Computed values

Calculations on K7GaSbP (space group C2/m) with DFT-r2SCAN yield a volume of the conventional unit cell of 2216 Å³, a number of atoms in the cell of 40 and a volume per atom of 55.41 Å³.

With DFT-PBEsol, we obtain for Al<sub>3</sub>Ga<sub>8</sub> (space group #12) a unit cell volume (Z = 2) of 377.4 Å³.

Calculations on Ba<sub>4</sub>O<sub>12</sub>Pu<sub>3</sub>Sc (space group #12) with r2SCAN+U yield a unit-cell volume of 646.8 Å³ and a number of formula units Z of 2.

With optB88-vdW, we obtain for BrFRb (space group #139) a conventional cell volume (12 atoms) of 317.6 Å³.

Calculations on Sc4AuGa3 (space group P4/mmm) with HSEsol yield a conventional cell volume of 148.5 Å³, a number of formula units Z of 1 and a volume per atom of 18.56 Å³.

Calculations on Al<sub>3</sub>Co<sub>8</sub>Mg<sub>4</sub>Si (space group #221) with DFT-PBEsol yield a volume of the conventional unit cell (Z = 1) of 189.5 Å³.

Calculations on Al<sub>2</sub>AsIn<sub>6</sub>N<sub>7</sub> (space group #8) with PET-OMAD-S (machine-learned potential) yield a conventional cell volume of 492.7 Å³, a number of atoms in the cell of 32 and a volume per atom of 15.40 Å³.

Calculations on SiSn (space group #164) with PET-MAD-S 1.6 (machine-learned potential) yield a volume of the unit cell of 107.9 Å³ and a number of formula units Z of 2.

With PET-MAD-S 1.6 (machine-learned potential), we obtain for IrRhIn2 (space group Fm-3m) a unit cell volume of 266.6 Å³ and a number of formula units Z of 4.

With DFT-HSE06, we obtain for BiGa<sub>2</sub>O<sub>6</sub>Sb (space group #8) a cell volume V of 264.3 Å³ and a number of formula units Z of 2.

Calculations on HgInY<sub>3</sub>Zn (space group #139) with DFT-HSE06 yield a conventional cell volume (24 atoms) of 604.2 Å³.

With DFT-r2SCAN, we obtain for TbCmV<sub>2</sub>O<sub>8</sub> (space group #119) a cell volume V of 331.9 Å³, a number of atoms in the cell of 24 and a volume per atom of 13.83 Å³.

With SCAN, we obtain for BaPdO3 (space group P63/mmc) a unit cell volume of 147.4 Å³ and a number of formula units Z of 2.

Calculations on gold (Au) with WC yield a unit-cell volume (4 atoms) of 69.33 Å³ and a volume per atom of 17.33 Å³.

Calculations on DyGa<sub>5</sub>Rh (space group #123) with DFT-r2SCAN yield a unit-cell volume (Z = 1) of 124.9 Å³.

Calculations on GeMg<sub>4</sub>Sb<sub>8</sub>Sn<sub>3</sub> (space group #1) with PET-MAD-S 1.6 (machine-learned potential) yield a cell volume V of 543.1 Å³, a number of atoms in the cell of 16 and a volume per atom of 33.95 Å³.

With MACE-MPA-0 (machine-learned potential), we obtain for Al<sub>3</sub>CoRe<sub>2</sub> (space group #123) a unit cell volume (Z = 1) of 79.18 Å³.

With DFT (LDA), we obtain for As<sub>3</sub>Cd<sub>2</sub>PSi<sub>2</sub> (space group #5) a unit cell volume (16 atoms) of 360.3 Å³.

Calculations on Ba3Cr2O8 (space group C2) with r2SCAN+U+rVV10 yield a conventional cell volume (Z = 2) of 401.2 Å³.

Calculations on CsKSe (space group F-43m) with DFT-PBEsol yield a unit-cell volume (12 atoms) of 513.0 Å³.

With DFT (LDA), we obtain for body-centered cubic lead a unit cell volume (2 atoms) of 57.59 Å³.

With DFT-PBE, we obtain for CaCs<sub>2</sub>F<sub>4</sub> (space group #139) a unit cell volume of 313.7 Å³ and a number of formula units Z of 2.

Calculations on AlGa<sub>3</sub>P<sub>2</sub>Sb<sub>2</sub> (space group #5) with DFT-r2SCAN yield a cell volume of 388.0 Å³ and a number of atoms in the cell of 16.

Calculations on AuNi<sub>2</sub>PtSc<sub>4</sub> (space group #166) with SevenNet-0 (machine-learned potential) yield a volume of the conventional unit cell (hexagonal axes) of 420.8 Å³ and a number of atoms in the cell of 24.